DFT results

La3Sb2Te [P-3m1] | SevenNet-0 (machine-learned potential) | cell volume V 209.4 Å³ | number of formula units Z 1
ZnAgAuHf [Imm2] | GGA-PBEsol | cell volume V 135.9 Å³ | number of atoms in the cell 8
VMoS4 [P-6m2] | rev-vdW-DF2 | cell volume V 104.7 Å³ | number of formula units Z 1
Ba2CaMoO6 [Fm-3m] | SCAN | cell volume V 593.7 Å³ | number of formula units Z 4
ZnSiO3 [Ibam] | r²SCAN | cell volume V (40 atoms) 557.1 Å³
Al3GaInAs5 [Cm] | HSE | cell volume V 478.6 Å³ | number of atoms in the cell 20 | volume per atom 23.93 Å³
Co3PdSiGe3 [Cm] | GGA-PBEsol | cell volume V 212.5 Å³ | number of atoms in the cell 16
Al3CuPt2Zr3 [P-62m] | r²SCAN | cell volume V (Z = 1) 156.4 Å³
AuSr2As [R-3m] | vdW-DF3-opt1 | cell volume V (hexagonal axes) 370.9 Å³ | number of formula units Z 3
GaCuZr [Pnma] | GGA-PBEsol | cell volume V 191.8 Å³ | number of atoms in the cell 12
GaPtNb [F-43m] | MS-PBEl | cell volume V (12 atoms) 217.0 Å³ | volume per atom 18.08 Å³
AlFe3 [Pm-3m] | r²SCAN | cell volume V 195.8 Å³ | number of formula units Z 4 | volume per atom 12.24 Å³
Ag2YAl [Fm-3m] | PET-OMAD-S (machine-learned potential) | cell volume V 305.9 Å³ | number of formula units Z 4
Nb4N5 [I4/m] | GGA-PBEsol | cell volume V 198.3 Å³ | number of atoms in the cell 18 | volume per atom 11.02 Å³
BaC2O2N2 [R-3c] | r²SCAN | cell volume V (hexagonal axes, Z = 18) 1775 Å³ | volume per atom 14.09 Å³
Y3B2 [Pmma] | r²SCAN | cell volume V (80 atoms) 1673 Å³